First-principles data

crystal & symmetry & case & method & result \\
\hline
GeS2 & I-42d & holes & HSE06 + SOC & (PF/τ)_max (300 K) 29 ×10¹⁰ W/(m K² s); (PF/τ)_max (600 K) 44 ×10¹⁰ W/(m K² s); (PF/τ)_max (900 K) 46 ×10¹⁰ W/(m K² s) \\
SrYAgSeS2 & Cmcm & holes & HSE06 + SOC & max. power factor/τ (Seebeck magnitude ≥ 100 μV/K, T = 300 K) 7.8 ×10¹⁰ W/(m K² s) \\